Simulation summary

crystal, symmetry, system, theory, remark, result
LuCu2O4, I41/a, +1% uniaxial strain along [001], PBEsol+DMFT, -, electronic specific heat coefficient 21.161 mJ/(mol K²)
Sc3Ru2Ir, P-3m1, -, DFT (r2SCAN), -, ΔE_hull 0.0 meV per atom; cohesive energy (E_coh) 6.08 eV/atom; Fermi-level density of states 0.48 per eV per atom; Sommerfeld parameter γ from the bare DOS at EF 6.84 mJ/(mol K²); volumetric mass density 8.97 g/cm³; formation energy E_f calculated with spin–orbit coupling (SOC) -0.777 eV/atom
a-Se0.62As0.2In0.18, -, -, r²SCAN+rVV10, a learned potential made the glass, vibrational entropy S_vib at 300 K 5.06 k_B per atom; vibrational zero-point energy 24.6 meV per atom
trigonal La2Ga6Sn, "P-3m1, trigonal", -, DFT (r2SCAN), -, ΔE_hull 80 meV per atom; cohesive energy (E_coh) 3.65 eV/atom; Fermi-level density of states 0.37 per eV per atom; Sommerfeld parameter γ from the bare DOS at EF 7.83 mJ/(mol K²); volumetric mass density 6.96 g/cm³; formation energy E_f calculated with spin–orbit coupling (SOC) -0.526 eV/atom
trigonal Mo2WSi3C6, "P3m1, trigonal", -, PBEsol+DMFT, -, electronic specific heat coefficient 10.36 mJ/(mol K²)
cubic Sc6In2O, "Fm-3m, cubic", -, DFT (PBEsol), -, frequency of the lowest Γ-point optical mode (negative values denote imaginary frequencies) 104.9 cm⁻¹; linear CTE α_avg (300 K) 11.21 ppm/°C; thermodynamic Grüneisen parameter γth at 300 K 1.374; heat capacity Cp at 300 K 216.81 J/(mol K); standard entropy at 298.15 K 281.61 J/(mol K)
monoclinic Pb2CrO5, "C2/m, monoclinic", -, DFT (r2SCAN), -, heat capacity Cv at 50 K 60.0 J/(mol K); heat capacity Cv at 100 K 96.0 J/(mol K); heat capacity Cv at 200 K 136.0 J/(mol K); heat capacity Cv at 298 K 157.6 J/(mol K); heat capacity Cv at 600 K 184.8 J/(mol K); heat capacity Cv at 1000 K 193.6 J/(mol K)
orthorhombic FeCo2Pd2Pt, "Amm2, orthorhombic", -, "r²SCAN, harmonic", -, r2SCAN first phonon gap ω_top/ω_bottom (no gap = 1) 1; zero-point energy (ZPE) calculated with r2SCAN 29.8 meV per atom; vibrational entropy S_vib at 298 K (r2SCAN) 202.8 J/(mol K)
cubic TaMnFeSn, "F-43m, cubic", -, DFT (r2SCAN), -, heat capacity Cv at 50 K 25.2 J/(mol K); heat capacity Cv at 100 K 62.4 J/(mol K); heat capacity Cv at 200 K 87.6 J/(mol K); heat capacity Cv at 298 K 94.0 J/(mol K); heat capacity Cv at 600 K 98.4 J/(mol K); heat capacity Cv at 1000 K 99.2 J/(mol K)
tetragonal Y2PtGa8, "P4/mmm, tetragonal", -, DFT (r2SCAN), -, ΔE_hull 34 meV per atom; cohesive energy (E_coh) 3.91 eV/atom; Fermi-level density of states 0.34 per eV per atom; Sommerfeld parameter γ from the bare DOS at EF 8.7 mJ/(mol K²); volumetric mass density 7.52 g/cm³; formation energy E_f calculated with spin–orbit coupling (SOC) -0.577 eV/atom
orthorhombic LuZn2, "Imma, orthorhombic", -, DFT (r2SCAN), -, ΔE_hull 0.0 meV per atom; cohesive energy (E_coh) 2.84 eV/atom; Fermi-level density of states 0.44 per eV per atom; Sommerfeld parameter γ from the bare DOS at EF 3.09 mJ/(mol K²); volumetric mass density 9.15 g/cm³
trigonal Rh2In3, "P-3m1, trigonal", -, PBEsol+DMFT, -, electronic specific heat coefficient 8.105 mJ/(mol K²)